compound  space group  case  method  result
intermetallic BaMg2Au  Cmcm, no. 63  -  r2SCAN  Ba 5d partial density of states at the Fermi level per eV per Ba atom 0.90; Au 5d partial density of states at the Fermi level per eV per Au atom 0.042
Cu2Te (copper telluride)  P21/c, no. 14  -  r2SCAN+D3(BJ)  shortest interatomic distance involving Cu 2.558 angstrom
intermetallic BaZn2  C2/c, no. 15  -  r2SCAN  bare Drude plasma energy 3.62 eV; smallest principal Drude plasma energy ħω_p 3.34 eV; first (lowest) plasmon energy 10.11 eV; LSPR quality factor −ε′/ε″ (λ = 633 nm) 0.03; solar absorptivity of the opaque material 38 %; luminous transmittance T_lum for a 10 nm thin film 24 %
Cl3 Cs3 F2 Rb2  I4/mmm, no. 139  -  r2SCAN+rVV10  main component Vzz of the EFG tensor at Rb 7.72 ×10²¹ V/m²; electric field gradient asymmetry η at the rubidium nucleus 0.00; modulus of the rubidium nuclear quadrupole coupling e²Qq/h 24.9 MHz; highest nuclear quadrupole resonance frequency of rubidium 12.5 MHz; main component Vzz of the EFG tensor at F -0.20 ×10²¹ V/m²; electric field gradient asymmetry η at the fluorine nucleus 0.00
Th2S5  Pbcn  O on S's site, site 4c at 0 0.75 0.25, in the growth that favours it most  r2SCAN with HSE06 band edges  defect formation energy ΔHD,q (q = +2, EF = EV) 1.82 eV; defect formation energy ΔHD,q (q = 0, EF = EV) 1.79 eV; defect formation energy ΔHD,q (q = -2, EF = EV) 6.32 eV; defect formation energy ΔHD,q (q = -3, EF = EV) 8.87 eV; defect formation energy ΔHD,q (q = -4, EF = EV) 11.09 eV
CaAg9Sn2  R-3m  -  r2SCAN  CIE 1976 lightness 89; a* (CIELAB colour) -1; b* coordinate in CIELAB colour space 12; C* value in CIELAB color space 12
Cs2PdH6 (cesium palladium hydride)  Fm-3m, no. 225  pressure: 3 GPa  PBEsol  lowest zone-centre optic mode frequency (negative when imaginary) 71.63 cm-1; relative permittivity εr (electronic contribution, averaged over directions) 3.217; mean long-wavelength refractive index 1.794; optical anisotropy Δn (ne − no) 0.000
intermetallic Ir2Cu2Pt  C2/m, no. 12  -  HSE06  lowest zone-centre optic mode frequency (negative when imaginary) 44.09 cm-1
W2Ni3Si (tungsten nickel silicide)  Amm2, no. 38  -  r2SCAN  distance between the nearest nickel and silicon atoms 2.24 angstrom; first-neighbor distance r(Ni–Ni) 2.31 angstrom; distance between the nearest tungsten and nickel atoms 2.68 angstrom
intermetallic RbCdInBi2(11-1)  P21/m, no. 11  -  r2SCAN+rVV10  surface ionization potential 3.81 eV
intermetallic SrCuAu4In2  R-3m, no. 166  -  r2SCAN  distance between the nearest gold and indium atoms 2.73 angstrom; distance between the nearest copper and gold atoms 2.75 angstrom; distance between the nearest strontium and gold atoms 3.29 angstrom
BaCaSi4 (barium calcium silicide)  P6/mmm, no. 191  superlattice period 1 + 1  rSCAN  atomic volume 22.7 Å3/atom